formula, space group, system, functional, HSE06 formation energy of H_i⁺ at the VBM (H2 gas reference) [eV]
AgCu9Be5Si5Te20, I-4, interstitial H, the study of a defect in HSE06 (with r²SCAN+rVV10's lattice and size correction), 1.67